{"formula": "Ba3UN4", "sg": "Fmm2", "xc": "r2SCAN+rVV10", "formation energy from the elements [eV atom⁻¹]": -1.16}
{"formula": "Li2MnF5", "sg": "C2/c", "xc": "r2SCAN+rVV10", "formation energy from the elements [eV atom⁻¹]": -3.06}
{"formula": "Zn3TeO6", "sg": "R3", "xc": "DFT (r2SCAN)", "formation energy from the elements [eV atom⁻¹]": -1.44}
{"formula": "RhCuGa2", "sg": "Cmme", "xc": "DFT (r2SCAN)", "formation energy from the elements [eV atom⁻¹]": -0.47}
{"formula": "ZrCoSn", "sg": "P-62m", "xc": "r2SCAN+rVV10", "formation energy from the elements [eV atom⁻¹]": -0.48}
{"formula": "thallium magnesium chloride", "sg": "Pm-3m", "xc": "r2SCAN+rVV10", "formation energy from the elements [eV atom⁻¹]": -1.84}
{"formula": "Cu3S4", "sg": "P-3m1", "xc": "DFT (r2SCAN)", "formation energy from the elements [eV atom⁻¹]": -0.19}
{"formula": "Li2Sc2Zr2Pt5", "sg": "I4/mmm", "xc": "DFT (r2SCAN)", "formation energy from the elements [eV atom⁻¹]": -1.02}
{"formula": "FePdOCl3", "sg": "Pmn2_1", "xc": "r2SCAN+U+rVV10", "formation energy from the elements [eV atom⁻¹]": -1.01}
{"formula": "NpCuPO", "sg": "P4/nmm", "xc": "DFT (PBE)", "formation energy from the elements [eV atom⁻¹]": -1.53}
{"formula": "Y5C2I8", "sg": "C2/m", "xc": "r2SCAN+rVV10", "formation energy from the elements [eV atom⁻¹]": -1.36}
{"formula": "CrPt6Ge", "sg": "Fm-3m", "xc": "DFT (PBE)", "formation energy from the elements [eV atom⁻¹]": -0.24}
{"formula": "scheelite-type lead molybdate", "xc": "vdW-DF2", "formation energy from the elements [eV atom⁻¹]": -2.19, "lab value": "formation enthalpy = -1051.9 kJ/mol (wulfenite, 298.15 K)"}
{"formula": "manganese hexafluorozirconate", "sg": "P4_2/m", "xc": "r2SCAN+U", "formation energy from the elements [eV atom⁻¹]": -3.65}
{"formula": "β-antimony tetroxide", "xc": "DFT (r2SCAN)", "formation energy from the elements [eV atom⁻¹]": -1.50, "lab value": "Sb2O4 (phase not stated): formation enthalpy = -213 kcal/mol (298 K)"}
{"formula": "TaRhCo2", "sg": "P4/mmm", "xc": "optB88-vdW", "formation energy from the elements [eV atom⁻¹]": -0.37}
{"formula": "CdNiPt2O6", "sg": "Cmmm", "xc": "DFT (r2SCAN)", "formation energy from the elements [eV atom⁻¹]": -0.92}
{"formula": "Ca2Zr3O8", "sg": "R-3m", "xc": "hybrid DFT (HSE06)", "formation energy from the elements [eV atom⁻¹]": -3.42}
{"formula": "Er2CoPa4O14", "sg": "C2/m", "xc": "r2SCAN+U", "formation energy from the elements [eV atom⁻¹]": -3.81}
{"formula": "L12 TiIr3", "xc": "DFT (r2SCAN)", "formation energy from the elements [eV atom⁻¹]": -0.78}
{"formula": "Lu2Ir2B", "sg": "Immm", "xc": "DFT (PBEsol)", "formation energy from the elements [eV atom⁻¹]": -0.69}
{"formula": "ScInN2", "sg": "R3m", "xc": "PET-MAD-S 1.6 (machine-learned potential)", "formation energy from the elements [eV atom⁻¹]": -0.99}
{"formula": "ordered W0.5Mo0.5S2", "sg": "P-6m2", "xc": "PBE+D3(BJ)", "formation energy from the elements [eV atom⁻¹]": -0.98}
{"formula": "Sr3CaPt", "sg": "Pm-3m", "xc": "DFT (r2SCAN)", "formation energy from the elements [eV atom⁻¹]": -0.43}